CsNb6W3Si18N36 (P-6m2) was studied in DFT (r2SCAN), where its formation energy equals -1.2 eV per atom.
Within hybrid DFT (HSE06), bowieite (rhodium sesquisulfide) is found to have a calculated electronic band gap of 1.1 eV. Experimentally, Rh2S3 (Pbcn) has a band gap of 0.8 eV (orthorhombic, thermal gap).
Within r²SCAN+rVV10, Bi(0001) on SrHfO3(001) (orthorhombic perovskite structure) (remark: this method failed a lab check: a work of adhesion's change between two substrates) is found to have a separation work of 0.420 J m-2, a work of adhesion (limited to the metal's work of cohesion) of 0.416 J m-2 and an equilibrium contact angle of 70.2 degrees.
monoclinic Hg3Zn2Se5 (Cm) was studied in DFT (r2SCAN), where its lattice parameter along the a axis equals 7.283 Å, its b-axis length equals 4.206 Å and its unit cell dimension c equals 17.62 Å.
Within r²SCAN+D3(BJ), Sr2N (R-3m) (on the lattice of Ca2N) is found to have a density of electronic states g(E) within roughly 0.2 eV on either side of the Fermi level of 0.324 states/eV per atom and an average band velocity magnitude at E_F of 4.516 10⁵ m/s.
orthorhombic MgB2C2 (Pnnm) was studied in DFT (r2SCAN), where its elastic shear modulus equals 127 GPa and its Young's modulus equals 296 GPa.
Within DFT (r2SCAN), orthorhombic NbPt5Al4 (Pmmm) is found to have a reflectivity at 450 nm of 48 %, a reflectivity at 550 nm of 55 %, a reflectivity at 633 nm of 63 % and a reflectivity at 650 nm of 63 %.
Within DFT (r2SCAN), Na4SnS4 (P-421c) is found to have a volume of 24 A^3/atom.
Within DFT (r2SCAN), hexagonal Ti4Nb2CdB10S2 (P-6m2) is found to have a volume of 11 A^3/atom.
Within r²SCAN+rVV10 shifted to the HSE06 gap, trigonal KYCdBr6 (P-31c) is found to have an ordinary refractive index at 589 nm of 1.86 and a c-axis refractive index at 589 nm of 1.83.
Li on Sr's site in Sr2ScSbO6 (P21/c) was studied in DD-RSH-CAM, where its charge-state transition level (+/0) referenced to the VBM equals 1.48 eV, its charge-state transition level (+/0) under the CBM equals 5.85 eV, its charge-state transition level (0/-) referenced to the VBM equals 1.82 eV and its charge-state transition level (0/-) under the CBM equals 5.51 eV.
cubic U3Bi4 (I-43d) was studied in r²SCAN+rVV10, where its centre of gravity of the occupied Bi 6p states with respect to the Fermi energy equals -2.31 eV.
MgHf3N (Pm-3m) was studied in DFT-LDA, where its lowest zone-centre optic mode frequency (negative when imaginary) equals 132.9 cm^-1.
MgTiPdAu (F-43m) was studied in DFT (r2SCAN), where its ratio of absorption cross-section to particle volume for a small sphere suspended in water at wavelengths of 400 to 700 nm equals 19 μm²/μm³ and its ratio of absorption cross-section to particle volume for a small sphere suspended in water at wavelengths of 700 to 1350 nm equals 7.6 μm²/μm³.
Within r²SCAN+rVV10, La3RuBi (Pm) is found to have a formation energy of -0.7 eV per atom.
Within G₀W₀@r²SCAN, LaMnSbO6 (P312) (start: r²SCAN) is found to have a fundamental gap from single-shot GW on top of r²SCAN of 4.47 eV, a smallest direct QP gap between same-spin bands from single-shot GW on r2SCAN of 4.48 eV, a CBM spin splitting (G0W0, r²SCAN starting point) of 0.00 eV and a spin splitting ΔE_VBM (G₀W₀/r²SCAN) of 0.00 eV.
Within r²SCAN+rVV10, Tl2PaPuSe4 (P2/m) is found to have a Tl 6s PDOS at E_F (states/eV/Tl atom) of 0.001, a Tl 6p PDOS at E_F (states/eV/Tl atom) of 0.024, a Pa 6d PDOS at E_F (states/eV/Pa atom) of 0.32, a Pa 5f PDOS at E_F (states/eV/Pa atom) of 0.93, a Pu 6d PDOS at E_F (states/eV/Pu atom) of 0.13 and a Pu 5f PDOS at E_F (states/eV/Pu atom) of 1.10.
Within DFT (r2SCAN), tetragonal ZrIr2Co (P4/mmm) (ε_biax = -3.6% in the (100) plane) is found to have a unit cell dimension c of 3.709 Å, a density of 15.80 g cm⁻³, an avg. NN distance r_NN of 2.640 Å, a shortest Zr nearest-neighbour distance of 2.640 Å, a longest Zr bond length in the first coordination shell of 2.755 Å and a strain perpendicular to the (100) plane of 3.477 %.
Within DFT (r2SCAN), monoclinic Mn5B2 (C2/c) (uniaxial strain ∥ [010]: +1%) is found to have a volume of 11 A^3/atom.
tetragonal CaMg9Rh2 (I4_1/amd) was studied in DFT (r2SCAN), where its reflectivity at 450 nm equals 68 %, its reflectivity at 550 nm equals 68 %, its reflectivity at 633 nm equals 69 % and its reflectivity at 650 nm equals 69 %.
Within PET-OMat-S+D3(BJ) (machine-learned potential), N_{S} (site 5 of 7) in monoclinic W3Mo2S7Se3 (Cm) (1 in every 14 substituted) is found to have a substitution energy E_sub of 1.8 eV.
Within DFT (r2SCAN), cubic WNi4Ir (F-43m) is found to have a CIELAB lightness L* of 86, an a* coordinate in CIELAB color space of -1, a color parameter b* of 3 and a CIELAB chroma of 3.
Within DFT (r2SCAN), Li8TiP4 (P42mc) is found to have a volume of 16 A^3/atom.
Within hybrid DFT (HSE06), orthorhombic K3Na2SnAs3 (Cmce) is found to have a calculated electronic band gap of 1.4 eV.
Within hybrid DFT (HSE06), monoclinic C2H6NaO3PSe (P2_1/c) is found to have a calculated electronic band gap of 5.2 eV.
Within DFT (r2SCAN), V4CrPt5 (P4/mmm) is found to have a V 3d PDOS at E_F (states/eV/V atom) of 0.94, a Cr 3d PDOS at E_F (states/eV/Cr atom) of 0.68 and a Pt 5d PDOS at E_F (states/eV/Pt atom) of 0.23.
Within DFT (r2SCAN), monoclinic NdCo2B2 (P2_1/c) is found to have a CIELAB lightness L* of 78, an a* coordinate in CIELAB color space of -1, a color parameter b* of 8 and a CIELAB chroma of 8.
Within r²SCAN + SOC, orthorhombic Na3Lu(CO3)3 (Ama2) is found to have a valence-band spin splitting of 0.00 meV and a spin splitting Δ_CB of 0.00 meV.
amorphous Si0.8Zr0.2O1.45N0.36 on 4H-SiC was studied in r²SCAN with hybrid band edges (remark: a learned potential made the glass), where its hole injection barrier equals 1.747 eV.
Within DD-RSH-CAM, W vacancy in RbLaW2O8 (C2/m) (site 4i at 0.3 0 0.07) is found to have a charge-state transition level (3-/6-) referenced to the VBM of 5.33 eV and a charge-state transition level (3-/6-) under the CBM of 1.37 eV.
monoclinic PtAu5 (C2/m) was studied in DFT (r2SCAN), where its reflectivity at 450 nm equals 54 %, its reflectivity at 550 nm equals 58 %, its reflectivity at 633 nm equals 64 % and its reflectivity at 650 nm equals 65 %.
Within DFT (r2SCAN), tetragonal Sc2Mg2Zn (I4/mmm) is found to have a Sc–Zn nearest-neighbor distance of 2.87 Å and a d_NN(Mg–Mg) of 3.06 Å.